Calculated properties

We ran a dielectric-dependent hybrid + spin-orbit coupling on β-Al0.25Ga1.75O3/β-Al1.5In0.5O3 on β-Ga2O3(−201) (remark: this method failed a lab check: barrier for holes) and found that its VBO (β-Al₀.₂₅Ga₁.₇₅O₃ relative to β-Al₁.₅In₀.₅O₃) is 0.0345 eV.